We ran PET-OMAD-S (machine-learned potential) on ε-FeSi and found that its lowest optical phonon at the zone centre (negative if imaginary) is 198.7 cm⁻¹, its mean linear thermal expansion coefficient at 300 K is 7.883 10⁻⁶/K, its mean Grüneisen parameter at 300 K is 1.554, its heat capacity at constant pressure at 300 K is 42.40 J/(mol K) and its entropy at 298.15 K is 39.68 J/(mol K). Experiment gives FeSi (P213) a linear thermal expansion coefficient of 13 10⁻⁶/K (298 K), a heat capacity of 49.2 J/(mol K) (298 K) and a standard entropy of 44.7 J/(mol K) (298.15 K).